Calculations on C5H14Cl2N2O3Pt (space group P-1, triclinic) with r2SCAN+rVV10 yield an electron DOS effective mass of 10 m_0, a NC (300 K) of 8e+20 cm^-3, an energy separation to the next conduction band of 0.54 eV, a mh* of 13 m_0, a valence-band density-of-states effective mass of 12 m_0 and an effective density of states at the valence band edge at 300 K of 1.1e+21 cm^-3.

Calculations on C44H30N4 (space group P-1, triclinic) with r2SCAN+rVV10 yield an electron DOS effective mass of 4.7 m_0, a NC (300 K) of 2.6e+20 cm^-3, an energy separation to the next conduction band of 0.00 eV, a mh* of 7.4 m_0, a valence-band density-of-states effective mass of 6.9 m_0 and an effective density of states at the valence band edge at 300 K of 4.5e+20 cm^-3.

With r²SCAN, we obtain for cubic gallium mononitride an electron DOS effective mass of 0.18 m_0, a NC (300 K) of 1.9e+18 cm^-3, a mh* of 0.92 m_0, a valence-band density-of-states effective mass of 2.9 m_0, an effective density of states at the valence band edge at 300 K of 1.3e+20 cm^-3 and a valence-band separation Ev1 − Ev2 of 0.00 eV. Experimentally, GaN (P63mc) has a hole mass of 0.6 m_e (300 K).

With r²SCAN, we obtain for SrCaYBiO6 (space group P-4n2, tetragonal) an electron DOS effective mass of 0.88 m_0, a NC (300 K) of 2.1e+19 cm^-3, an energy separation to the next conduction band of 0.00 eV, a mh* of 2.5 m_0, a valence-band density-of-states effective mass of 7.6 m_0 and an effective density of states at the valence band edge at 300 K of 5.3e+20 cm^-3.

With r2SCAN+rVV10, we obtain for P4N4Cl8 (K form) an electron DOS effective mass of 2.3 m_0, a NC (300 K) of 8.7e+19 cm^-3, an energy separation to the next conduction band of 0.00 eV, a mh* of 24 m_0, a valence-band density-of-states effective mass of 15 m_0 and an effective density of states at the valence band edge at 300 K of 1.4e+21 cm^-3.

Calculations on C22H18N4O4 (space group P-1, triclinic) with r2SCAN+rVV10 yield an electron DOS effective mass of 2.8 m_0, a NC (300 K) of 1.2e+20 cm^-3, an energy separation to the next conduction band of 0.41 eV, a mh* of 48 m_0, a valence-band density-of-states effective mass of 18 m_0 and an effective density of states at the valence band edge at 300 K of 2e+21 cm^-3.

Calculations on Cs2KCuF6 (space group Fm-3m) with r²SCAN yield an electron DOS effective mass of 30 m_0, a NC (300 K) of 4.1e+21 cm^-3, a spacing of the two lowest conduction bands in the spin channel of the CBM of 0.00 eV, a valence-band density-of-states effective mass of 38 m_0, an effective density of states at the valence band edge at 300 K of 5.8e+21 cm^-3 and a splitting between the top valence band and the next same-spin band of 0.00 eV.

Calculations on EuAg2SiS4 (space group I222, orthorhombic) with r²SCAN yield an electron DOS effective mass of 0.22 m_0, a NC (300 K) of 2.6e+18 cm^-3, a spacing of the two lowest conduction bands in the spin channel of the CBM of 0.96 eV, a spin splitting between the conduction band edges of 0.05 eV, a valence-band density-of-states effective mass of 41 m_0 and an effective density of states at the valence band edge at 300 K of 6.6e+21 cm^-3.

With r²SCAN, we obtain for Rb2Ba(CO3)2 (space group R-3m, rhombohedral) an electron DOS effective mass of 0.75 m_0, a NC (300 K) of 1.6e+19 cm^-3, an energy separation to the next conduction band of 1.46 eV, a mh* of 3.7 m_0, a valence-band density-of-states effective mass of 4.6 m_0 and an effective density of states at the valence band edge at 300 K of 2.5e+20 cm^-3.

With r²SCAN, we obtain for HgHfGeO5 (space group C2/c, monoclinic) an electron DOS effective mass of 0.47 m_0, a NC (300 K) of 8.1e+18 cm^-3, an energy separation to the next conduction band of 2.00 eV, a mh* of 3.7 m_0, a valence-band density-of-states effective mass of 8.2 m_0 and an effective density of states at the valence band edge at 300 K of 5.9e+20 cm^-3.

Calculations on SrZnTi2O6 (space group C2/c, monoclinic) with r²SCAN yield an electron DOS effective mass of 11 m_0, a NC (300 K) of 8.6e+20 cm^-3, an energy separation to the next conduction band of 0.23 eV, a mh* of 2.9 m_0, a valence-band density-of-states effective mass of 3.2 m_0 and an effective density of states at the valence band edge at 300 K of 1.4e+20 cm^-3.

Calculations on K2NdSmS4 (space group P2/m) with r2SCAN+rVV10 yield an electron DOS effective mass of 1.1 m_0, a NC (300 K) of 2.9e+19 cm^-3, an energy separation to the next conduction band of 0.02 eV, a mh* of 0.91 m_0, a valence-band density-of-states effective mass of 1.7 m_0 and an effective density of states at the valence band edge at 300 K of 5.6e+19 cm^-3.

With r²SCAN, we obtain for PbU2S5 (space group P21/c) an electron DOS effective mass of 11 m_0, a NC (300 K) of 8.6e+20 cm^-3, a spacing of the two lowest conduction bands in the spin channel of the CBM of 0.00 eV, a spin splitting between the conduction band edges of 0.82 eV, a mh* of 4.5 m_0 and a valence-band density-of-states effective mass of 6.3 m_0.

Calculations on K4AuBr3 (space group Cmmm, orthorhombic) with r2SCAN+rVV10 yield an electron DOS effective mass of 0.87 m_0, a NC (300 K) of 2e+19 cm^-3, an energy separation to the next conduction band of 1.03 eV, a mh* of 2.6 m_0, a valence-band density-of-states effective mass of 4.1 m_0 and an effective density of states at the valence band edge at 300 K of 2.1e+20 cm^-3.

Calculations on NaFe(SO4)2 (sodium ferric sulfate) (space group C2/m, monoclinic) with r2SCAN+U yield an electron DOS effective mass of 23 m_0, a NC (300 K) of 2.8e+21 cm^-3, a spacing of the two lowest conduction bands in the spin channel of the CBM of 0.03 eV, a mh* of 3.3 m_0, a valence-band density-of-states effective mass of 4.1 m_0 and an effective density of states at the valence band edge at 300 K of 2.1e+20 cm^-3.

Calculations on C14H26N4O10 (space group P-1, triclinic) with r2SCAN+rVV10 yield an electron DOS effective mass of 14 m_0, a NC (300 K) of 1.3e+21 cm^-3, an energy separation to the next conduction band of 1.12 eV, a valence-band density-of-states effective mass of 20 m_0, an effective density of states at the valence band edge at 300 K of 2.2e+21 cm^-3 and a valence-band separation Ev1 − Ev2 of 0.23 eV.

With r2SCAN+rVV10, we obtain for Gd6IrCl10 (space group P-1, triclinic) an electron DOS effective mass of 8.0 m_0, a NC (300 K) of 5.7e+20 cm^-3, a spacing of the two lowest conduction bands in the spin channel of the CBM of 0.39 eV, a mh* of 3.2 m_0, a valence-band density-of-states effective mass of 3.5 m_0 and an effective density of states at the valence band edge at 300 K of 1.6e+20 cm^-3.

Calculations on Ca2TiO(PO4)2 (space group Cc, monoclinic) with r²SCAN yield an electron DOS effective mass of 5.9 m_0, a NC (300 K) of 3.6e+20 cm^-3, an energy separation to the next conduction band of 0.02 eV, a mh* of 4.7 m_0, a valence-band density-of-states effective mass of 5.3 m_0 and an effective density of states at the valence band edge at 300 K of 3.1e+20 cm^-3.

Calculations on GeTe2O6 (space group C2/c) with r²SCAN yield an electron DOS effective mass of 5.6 m_0, a NC (300 K) of 3.3e+20 cm^-3, an energy separation to the next conduction band of 0.00 eV, a mh* of 3.5 m_0, a valence-band density-of-states effective mass of 3.7 m_0 and an effective density of states at the valence band edge at 300 K of 1.8e+20 cm^-3.

With r2SCAN+U, we obtain for ZnCoPdO4 (space group Imma) an electron DOS effective mass of 0.45 m_0, a NC (300 K) of 7.6e+18 cm^-3, a spacing of the two lowest conduction bands in the spin channel of the CBM of 0.08 eV, a mh* of 5.1 m_0, a valence-band density-of-states effective mass of 6.6 m_0 and an effective density of states at the valence band edge at 300 K of 4.2e+20 cm^-3.

Calculations on Ga2AlCrS6 (space group C2/c, monoclinic) with r²SCAN yield an electron DOS effective mass of 4.3 m_0, a NC (300 K) of 2.2e+20 cm^-3, a spacing of the two lowest conduction bands in the spin channel of the CBM of 0.00 eV, a mh* of 1.3 m_0, a valence-band density-of-states effective mass of 3.1 m_0 and an effective density of states at the valence band edge at 300 K of 1.4e+20 cm^-3.

Calculations on C5H4O3N2 (space group Cmc2_1, orthorhombic) with r2SCAN+rVV10 yield an electron DOS effective mass of 3.8 m_0, a NC (300 K) of 1.9e+20 cm^-3, an energy separation to the next conduction band of 0.00 eV, a mh* of 12 m_0, a valence-band density-of-states effective mass of 19 m_0 and an effective density of states at the valence band edge at 300 K of 2e+21 cm^-3.

Calculations on C9H6CrO3 (benchrotrene) (space group P2_1/m, monoclinic) with r2SCAN+rVV10 yield an electron DOS effective mass of 3.3 m_0, a NC (300 K) of 1.5e+20 cm^-3, an energy separation to the next conduction band of 0.08 eV, a mh* of 34 m_0, a valence-band density-of-states effective mass of 21 m_0 and an effective density of states at the valence band edge at 300 K of 2.5e+21 cm^-3.

Calculations on CuFeV2O7 (space group C2) with r2SCAN+U yield an electron DOS effective mass of 9.4 m_0, a NC (300 K) of 7.2e+20 cm^-3, a spacing of the two lowest conduction bands in the spin channel of the CBM of 0.01 eV, a mh* of 19 m_0, a valence-band density-of-states effective mass of 14 m_0 and an effective density of states at the valence band edge at 300 K of 1.4e+21 cm^-3.

With r²SCAN, we obtain for Ca2YTcO6 (space group P21/c) an electron DOS effective mass of 5.5 m_0, a NC (300 K) of 3.3e+20 cm^-3, a spacing of the two lowest conduction bands in the spin channel of the CBM of 0.00 eV, a spin splitting between the conduction band edges of 0.77 eV, a mh* of 4.2 m_0 and a valence-band density-of-states effective mass of 4.0 m_0.

With r2SCAN+rVV10, we obtain for Na3CuBr4 (space group I-42m) an electron DOS effective mass of 0.36 m_0, a NC (300 K) of 5.4e+18 cm^-3, an energy separation to the next conduction band of 1.76 eV, a mh* of 46 m_0, a valence-band density-of-states effective mass of 33 m_0 and an effective density of states at the valence band edge at 300 K of 4.8e+21 cm^-3.

With r²SCAN, we obtain for CmHO (space group F-43m, cubic) an electron DOS effective mass of 2.0 m_0, a NC (300 K) of 7.3e+19 cm^-3, a spacing of the two lowest conduction bands in the spin channel of the CBM of 0.07 eV, a mh* of 2.4 m_0, a valence-band density-of-states effective mass of 7.8 m_0 and an effective density of states at the valence band edge at 300 K of 5.4e+20 cm^-3.

With r2SCAN+rVV10, we obtain for Ba2DyPaS6 (space group P2_1/c, monoclinic) an electron DOS effective mass of 21 m_0, a NC (300 K) of 2.4e+21 cm^-3, an energy separation to the next conduction band of 0.00 eV, a mh* of 3.8 m_0, a valence-band density-of-states effective mass of 9.7 m_0 and an effective density of states at the valence band edge at 300 K of 7.5e+20 cm^-3.

Calculations on Sb(SH)S (space group Pnma, orthorhombic) with r2SCAN+rVV10 yield an electron DOS effective mass of 1.1 m_0, a NC (300 K) of 3.1e+19 cm^-3, an energy separation to the next conduction band of 0.00 eV, a mh* of 0.78 m_0, a valence-band density-of-states effective mass of 1.3 m_0 and an effective density of states at the valence band edge at 300 K of 3.5e+19 cm^-3.

With r2SCAN+U+rVV10, we obtain for Cs2VBr5 (space group I4mm, tetragonal) an electron DOS effective mass of 9.4 m_0, a NC (300 K) of 7.3e+20 cm^-3, a spacing of the two lowest conduction bands in the spin channel of the CBM of 0.42 eV, a spin splitting between the conduction band edges of 1.22 eV, a mh* of 8.2 m_0 and a valence-band density-of-states effective mass of 5.7 m_0.

Calculations on MgB2O(OH)6 (space group P4_2/n, tetragonal) with r²SCAN yield an electron DOS effective mass of 0.54 m_0, a NC (300 K) of 9.9e+18 cm^-3, an energy separation to the next conduction band of 1.69 eV, a mh* of 8.3 m_0, a valence-band density-of-states effective mass of 7.3 m_0 and an effective density of states at the valence band edge at 300 K of 5e+20 cm^-3.

With r2SCAN+U, we obtain for La2NiIrO6 (space group P-1, triclinic) an electron DOS effective mass of 9.4 m_0, a NC (300 K) of 7.3e+20 cm^-3, a spacing of the two lowest conduction bands in the spin channel of the CBM of 1.77 eV, a mh* of 3.5 m_0, a valence-band density-of-states effective mass of 4.1 m_0 and an effective density of states at the valence band edge at 300 K of 2.1e+20 cm^-3.